DFT results

r2SCAN+rVV10 run on AlMn3MoAs4 in P3m1 finished: cell volume V (72 atoms) = 1347 Å³
HSE06+D3 run on ScBiS3 in R-3 finished: unit-cell volume (hexagonal axes) = 692.7 Å³, number of formula units Z = 6, volume per atom = 23.09 Å³
PET-OMat-S (machine-learned potential) run on MgHg2Zn2Te5 in I-4m2 finished: volume of the unit cell (20 atoms) = 667.9 Å³
DFT (LDA) run on NbMo in Pm-3m finished: unit-cell volume (2 atoms) = 32.12 Å³
PET-OMat-S (machine-learned potential) run on Ga3Au4MgCa2 in P-4m2 finished: conventional cell volume (10 atoms) = 213.8 Å³
DFT-PBE run on Sn (tin) in Pm-3m finished: unit-cell volume (1 atom) = 29.86 Å³
DFT-PBEsol run on WLu6O12 in R-3 finished: conventional cell volume (hexagonal axes, Z = 3) = 723.6 Å³
DFT (r2SCAN) run on Zr5NO2 in C2/c finished: unit cell volume (Z = 4) = 481.0 Å³, volume per atom = 15.03 Å³